Tl3Ni2F7 (space group #65)
functional: r2SCAN+U+rVV10
hole density-of-states effective mass: 1.7 m_e
VB effective density of states at 300 K: 5.4e+19 cm⁻³
E(VB) − E(VB−1) in the spin channel of the valence-band maximum: 0.18 eV

ZnAs2F8 (space group #15)
functional: r2SCAN+rVV10
hole density-of-states effective mass: 11 m_e
VB effective density of states at 300 K: 9.4e+20 cm⁻³
energy separation between the two highest valence bands: 0.00 eV